Calculated properties

| formula | space group | system | theory | remark | result |
|---|---|---|---|---|---|
| C13H8Cl2O | No. 15 | - | r2SCAN+rVV10 | - | quadrupole coupling size (Cl) 68.9 MHz; highest NQR line (Cl) 34.6 MHz |
| Sc2AlGaN4 | No. 12 | biaxially strained by +2.4% in the (001) plane | DFT-PBEsol | - | lowest optical phonon at the zone centre (negative if imaginary) 99.59 cm⁻¹; mean electronic relative permittivity 8.550; long-wavelength refractive index (mean over directions) 2.924 |
| brannerite-type MnV2O6 | C2/m | - | r2SCAN+U | - | mean on site force constant (Mn) 121 N/m; mean on site force constant (V) 597 N/m; mean on site force constant (O) 238 N/m |
| NaGe3P3 | No. 26 | - | HSE06 + spin-orbit coupling | - | undoped conductivity over relaxation time (a, 900 K) 0.00011 ×10¹⁸ per Ω m s; undoped conductivity over relaxation time (b, 900 K) 7.3e-05 ×10¹⁸ per Ω m s; undoped conductivity over relaxation time (c, 900 K) 0.00012 ×10¹⁸ per Ω m s |
| SnGe12Si3 | P3m1 | neutral Ge vacancy (site 11 of 12), 64-atom cell, from the pure elements | MACE-MPA-0 (machine-learned potential) | - | defect formation energy 2.15 eV |
| Y3InO6 | No. 148 | native O interstitial (O_i) | DFT-HSE06 | - | transition level above valence band (+2/+1) 0.31 eV; transition level below conduction band (+2/+1) 4.89 eV; transition level above valence band (+1/0) 0.53 eV; transition level below conduction band (+1/0) 4.67 eV; transition level above valence band (0/-2) 2.52 eV; transition level below conduction band (0/-2) 2.68 eV |
| La2ScRhPd2Sn3 | No. 38 | - | DFT-r2SCAN | - | reflectance (450 nm) 51 %; reflectance (550 nm) 51 %; reflectance (633 nm) 50 %; reflectance (650 nm) 49 % |
| Sc3P2Te | No. 194 | spin-orbit: if heavy | the Boltzmann equation for a metal (r2SCAN, scaled by Ziman's formula, with PBEsol's spin-orbit correction) | - | phonon-limited resistivity at 77 K by Ziman's formula in r2SCAN, with any correction for spin-orbit coupling 1.72 μΩ cm |
| C18H12F4MnN2O6 | No. 2 | - | DFT-HSE06 | - | calculated band gap 2.83 eV |
| Mg2Pd4CuSb | No. 166 | - | DFT-r2SCAN | - | states at the Fermi level per eV per atom of its element (Pd 4d) 0.23; states at the Fermi level per eV per atom of its element (Cu 3d) 0.10; states at the Fermi level per eV per atom of its element (Sb 5s) 0.058; states at the Fermi level per eV per atom of its element (Sb 5p) 0.58 |
| ZrAg5 | No. 12 | - | DFT-r2SCAN | - | reflectance (450 nm) 55 %; reflectance (550 nm) 60 %; reflectance (633 nm) 63 %; reflectance (650 nm) 63 % |
| Ra2YIrO6 | Fm-3m | - | DFT-HSE06 | - | calculated band gap 0.93 eV |
| ZnMnF5 | P21/c | - | r2SCAN+U | - | energy above hull 34 meV/atom; density 4.15 g/cm³ |
| AcSF | P4/nmm | Mg on Ac's site, in the growth that favours it most | r2SCAN with HSE06 band edges | further charges may be stable | formation energy with Fermi level in mid gap 1.84 eV |
| La2MgPd3Si4 | P-4m2 | - | DFT-r2SCAN | - | mean Bader basin volume (La) 21.4 Å³; mean Bader basin volume (Mg) 6.0 Å³; mean Bader basin volume (Pd) 21.6 Å³; mean Bader basin volume (Si) 19.1 Å³ |
| MgSc2SnO6 | R3 | - | rigid-ion Morse (force field) | without LO-TO splitting | top optical phonon 757 cm-1 |